DFT results

At the DFT-r2SCAN level, ordered Sn₀.₅Ge₀.₅O₂ [Cmmm, no. 65] (300 K) shows a lattice thermal conductivity along the a axis of 35 W/(m K), a b-axis lattice thermal conductivity of 26 W/(m K) and a κL along c of 39 W/(m K).
At the r2SCAN+rVV10 level, BaCaMgSb2 [Cmc21] (at 300 K) shows a lattice thermal conductivity along the a axis of 2.8 W/(m K), a b-axis lattice thermal conductivity of 2.0 W/(m K) and a κL along c of 1.7 W/(m K).
According to r2SCAN+U, Fe3(BO3)F3 [P63/m] (at 300 K) has a lattice thermal conductivity of 4.8 W/(m K), a lattice contribution to thermal conductivity in the isotopically pure limit of 4.9 W/(m K), a lattice thermal conductivity including grain-boundary scattering (100 nm grains) of 3.5 W/(m K), a lattice thermal diffusivity of 1.7 mm²/s, a CV per unit volume of 2.75 MJ/(m³ K) and a heat-capacity-weighted relative anharmonic linewidth (% of phonon frequency) of 2.5.
At the r2SCAN+U level, h-lithium manganese borate (300 K) shows a lattice thermal conductivity along the a axis of 6.3 W/(m K), a b-axis lattice thermal conductivity of 6.3 W/(m K) and a κL along c of 17 W/(m K).
According to r2SCAN+rVV10, Ba3YInS6 [R-3c] (at 600 K) has a lattice thermal conductivity along the a axis of 0.96 W/(m K), a b-axis lattice thermal conductivity of 0.96 W/(m K) and a κL along c of 1.4 W/(m K).
According to DFT-r2SCAN, holmium(III) sulfide (Ho₂S₃) [Pnma, no. 62] (600 K) has a lattice thermal conductivity along the a axis of 1.5 W/(m K), a b-axis lattice thermal conductivity of 2.2 W/(m K) and a κL along c of 1.6 W/(m K).
At the DFT-r2SCAN level, beta-iron tetraphosphide (600 K) shows a lattice thermal conductivity along the a axis of 26 W/(m K), a b-axis lattice thermal conductivity of 21 W/(m K) and a κL along c of 19 W/(m K).
According to DFT-r2SCAN, bismuth tantalate (BiTaO₄) [Pnna, no. 52] (600 K) has a lattice thermal conductivity of 2.1 W/(m K), a lattice contribution to thermal conductivity in the isotopically pure limit of 2.1 W/(m K), a lattice thermal conductivity including grain-boundary scattering (100 nm grains) of 1.9 W/(m K), a lattice thermal diffusivity of 0.75 mm²/s, a CV per unit volume of 2.78 MJ/(m³ K) and a heat-capacity-weighted relative anharmonic linewidth (% of phonon frequency) of 6.3.
At the DFT-r2SCAN level, CdBeS₂ [Pna2₁, no. 33] (300 K) shows a lattice thermal conductivity along the a axis of 7.0 W/(m K), a b-axis lattice thermal conductivity of 8.4 W/(m K) and a κL along c of 7.7 W/(m K).
According to DFT-r2SCAN, Hf₂ZrNi₄Bi₂Sb₂ [I-42m, no. 121] (300 K) has a lattice thermal conductivity along the a axis of 7.4 W/(m K), a b-axis lattice thermal conductivity of 7.4 W/(m K) and a κL along c of 7.4 W/(m K).
At the r2SCAN+rVV10 level, Ba₄Fe₂S₄I₅ [I4/m, no. 87] (300 K) shows a lattice thermal conductivity along the a axis of 0.80 W/(m K), a b-axis lattice thermal conductivity of 0.80 W/(m K) and a κL along c of 1.2 W/(m K).
At the r2SCAN+rVV10 level, Cu₂InAlTe₄ [I-42m, no. 121] (600 K) shows a lattice thermal conductivity along the a axis of 4.1 W/(m K), a b-axis lattice thermal conductivity of 4.1 W/(m K) and a κL along c of 3.3 W/(m K).
At the DFT-r2SCAN level, thulium oxyorthosilicate (Tm₂SiO₅) [P2₁/c, no. 14] (300 K) shows a lattice thermal conductivity of 3.7 W/(m K), a lattice contribution to thermal conductivity in the isotopically pure limit of 3.7 W/(m K), a lattice thermal conductivity including grain-boundary scattering (100 nm grains) of 2.6 W/(m K), a lattice thermal diffusivity of 1.5 mm²/s, a CV per unit volume of 2.48 MJ/(m³ K) and a heat-capacity-weighted relative anharmonic linewidth (% of phonon frequency) of 2.0.
According to DFT-r2SCAN, monoclinic lanthanum tantalate (600 K) has a lattice thermal conductivity along the a axis of 1.3 W/(m K), a b-axis lattice thermal conductivity of 1.6 W/(m K) and a κL along c of 2.5 W/(m K).
According to DFT-r2SCAN, Zn₂BeO₃ [Imm2, no. 44] (300 K) has a lattice thermal conductivity of 23 W/(m K), a lattice contribution to thermal conductivity in the isotopically pure limit of 25 W/(m K), a lattice thermal conductivity including grain-boundary scattering (100 nm grains) of 13 W/(m K), a lattice thermal diffusivity of 7.6 mm²/s, a CV per unit volume of 3.00 MJ/(m³ K) and a heat-capacity-weighted relative anharmonic linewidth (% of phonon frequency) of 1.0.
At the r2SCAN+U level, CrNbO4 [C2/m] (at 600 K) shows a lattice thermal conductivity of 9.7 W/(m K), a lattice contribution to thermal conductivity in the isotopically pure limit of 9.7 W/(m K), a lattice thermal conductivity including grain-boundary scattering (100 nm grains) of 6.6 W/(m K), a lattice thermal diffusivity of 3.2 mm²/s, a CV per unit volume of 3.01 MJ/(m³ K) and a heat-capacity-weighted relative anharmonic linewidth (% of phonon frequency) of 2.3.
According to r2SCAN+U, MgInCrO4 [P4122] (at 600 K) has a lattice thermal conductivity along the a axis of 9.3 W/(m K), a b-axis lattice thermal conductivity of 9.3 W/(m K) and a κL along c of 10 W/(m K).
According to r2SCAN+rVV10, CdI2-type magnesium iodide [P-3m1, no. 164] (300 K) has a lattice thermal conductivity of 2.7 W/(m K), a lattice contribution to thermal conductivity in the isotopically pure limit of 2.7 W/(m K), a lattice thermal conductivity including grain-boundary scattering (100 nm grains) of 2.2 W/(m K), a lattice thermal diffusivity of 2.3 mm²/s, a CV per unit volume of 1.17 MJ/(m³ K) and a heat-capacity-weighted relative anharmonic linewidth (% of phonon frequency) of 6.5.
According to DFT-r2SCAN, BeSnAsP [I2₁2₁2₁, no. 24] (600 K) has a lattice thermal conductivity along the a axis of 11 W/(m K), a b-axis lattice thermal conductivity of 11 W/(m K) and a κL along c of 10 W/(m K).
At the r2SCAN+U level, chromium(II) fluoride (CrF₂) [P2₁/c, no. 14] (300 K) shows a lattice thermal conductivity along the a axis of 4.0 W/(m K), a b-axis lattice thermal conductivity of 4.5 W/(m K) and a κL along c of 8.9 W/(m K).
At the DFT-r2SCAN level, WO3 [P21/c] (at 600 K) shows a lattice thermal conductivity along the a axis of 5.7 W/(m K), a b-axis lattice thermal conductivity of 4.4 W/(m K) and a κL along c of 3.3 W/(m K).
At the r2SCAN+rVV10 level, Ba₃LaInSe₆ [R-3c, no. 167] (300 K) shows a lattice thermal conductivity along the a axis of 1.1 W/(m K), a b-axis lattice thermal conductivity of 1.1 W/(m K) and a κL along c of 1.6 W/(m K).
At the r2SCAN+rVV10 level, copper germanate (CuGeO₃) [C2/m, no. 12] (300 K) shows a lattice thermal conductivity along the a axis of 5.4 W/(m K), a b-axis lattice thermal conductivity of 29 W/(m K) and a κL along c of 4.3 W/(m K).
At the DFT-r2SCAN level, Ba₂La(CO₃)₃F [P2₁/m, no. 11] (300 K) shows a lattice thermal conductivity of 1.5 W/(m K), a lattice contribution to thermal conductivity in the isotopically pure limit of 1.6 W/(m K), a lattice thermal conductivity including grain-boundary scattering (100 nm grains) of 1.3 W/(m K), a lattice thermal diffusivity of 0.76 mm²/s and a CV per unit volume of 2.04 MJ/(m³ K).